Computed values

compound, space group, theory, remark, formation energy [eV atom⁻¹]
SrZnHgAl2, No. 63, hybrid DFT (HSE06), -, -0.32
WFeRhIr, I-4m2, DFT (r2SCAN), -, -0.22
Hf5Sn3, P63/mcm, "PET-MAD (a learned potential that was trained on r2SCAN), at its own relaxed structure and not DFT's", -, -0.42
LiLu4MgPt4Bi5, No. 156, DFT (r2SCAN), -, -0.93
WTiCo8Al2, No. 156, DFT (r2SCAN), doubtful, -0.13
BiCu2O2(PO4), No. 62, hybrid DFT (HSE06), -, -1.47
CoP2O7, No. 2, r2SCAN+U, -, -1.87
terbium iron borate, No. 152, r2SCAN+U, -, -2.50
C5H11MnNO6, Cc, r2SCAN+U+rVV10, -, -0.76
BiSbO3, Pna21, DFT (r2SCAN), -, -1.36
DyAu2Al2, No. 129, DFT (r2SCAN), -, -0.78
Zr3Ru4In, Im-3m, DFT (r2SCAN), -, -0.63
K3Zn2CoF9, No. 164, r2SCAN+U, -, -2.79
TaSeS, No. 8, PET-MAD-S 1.6 (machine-learned potential), doubtful: it includes the strain energy of another functional's geometry, -1.05
In2Ga2AlSb5, No. 160, DFT (PBEsol), -, -0.08
Sc2ZrGa6, P6/mmm, DFT (r2SCAN), -, -0.59